Simulation summary

HSE06+D3 run on C₆H₆IP [#11], at 2 GPa finished: theoretical smallest direct gap = 3.688 eV
HSE06 run on Mg₂Cd₂HgTe₅ [#160] finished: theoretical smallest direct gap = 1.286 eV